SrZrSb2 (strontium zirconium antimonide) [R3m] was studied in r²SCAN+rVV10, where its Im ε_inter at ħω = 0.5 eV equals 8.6, its Im ε_inter at ħω = 0.75 eV equals 12, its Im ε_inter at ħω = 1 eV equals 24, its Im ε_inter at ħω = 1.25 eV equals 20, its Im ε_inter at ħω = 1.5 eV equals 12 and its Im ε_inter at ħω = 2 eV equals 7.1.
Pd2Pt2Sn [C2/m] was studied in DFT-r2SCAN, where its real permittivity ε′ at 633 nm equals -8.0 and its imaginary part of the dielectric function at 633 nm equals 21.
Within DFT-r2SCAN, the (001) surface of Sc3PtSi3 [Pnma] (ending in Si over Sc) is found to have a surface energy σ of 1.6 J/m2.
Within DFT-r2SCAN, Br1 Cd3 I2 P1 [Pm] (-1.5% uniaxial strain parallel to [010]) is found to have a maximum first-shell Br–neighbour separation r_max of 2.854 Å and an average transverse strain of 0.508 %.
Rb2KPuF6 (rubidium potassium plutonium fluoride) [P2_1/c] was studied in DFT-r2SCAN, where its magnitude of the spin contribution to the plutonium magnetic moment in the presence of SOC equals 4.21 Bohr magnetons and its total spin moment M_spin with spin–orbit coupling (SOC) equals 4.86 μB per formula unit.
Within DFT-PBEsol, the Sc-Zr-In compound ScZr2In [I4/mmm] is found to have a ρ of 6.57 g/cm3, an energy above the convex hull of competing phases of 24 meV atom⁻¹ and a Fermi-level density of states of 1.21 per eV per atom.
AgLi2LaP2 (silver lithium lanthanum phosphide) [P-3m1] (-1.5% uniaxial strain parallel to [0001]) was studied in DFT-HSE06, where its average transverse strain equals 0.313 %.
Within r²SCAN + SOC, holes in C14H16N2O8Zn [P-1] is found to have a thermoelectric power at 300 K and a carrier density of 1e+18 cm⁻³ of 659 uV/K, a thermoelectric power at 300 K and a carrier density of 1e+19 cm⁻³ of 461 uV/K, a thermoelectric power at 300 K and a carrier density of 1e+20 cm⁻³ of 264 uV/K and a thermoelectric power at 300 K and a carrier density of 1e+21 cm⁻³ of 84 uV/K.
Within r²SCAN+rVV10 with HSE06 band edges, sulfur replacing oxygen in orthorhombic V2O5 [Pmmn] (reduced coordinates (0.25, 0.1, 0.49), position 4e) (remark: further charges may be stable) is found to have a no. of unpaired e⁻ (charge +4) of 0.00, a no. of unpaired e⁻ (charge +3) of 1 and a no. of unpaired e⁻ (charge 0) of 0.00.
Within r²SCANh, Ruddlesden–Popper Sr3Ti2O7 [I4/mmm] (geometry: r2SCAN) is found to have a theoretical minimum direct energy gap of 3.46 eV.
The 121Sb Mössbauer spectrum of Ba11Cd6Sb12 [C2/m] was studied in r²SCAN+rVV10, where its mean isomer shift δ with respect to InSb equals 0.70 mm/s.
Interstitial hydrogen in Bi2MgO4 (bismuth magnesium oxide) [C2/m] was studied in DFT-HSE06, where its (-/+) level relative to the valence band maximum equals 2.95 eV and its (-/+) level's depth below the conduction band minimum equals 0.28 eV.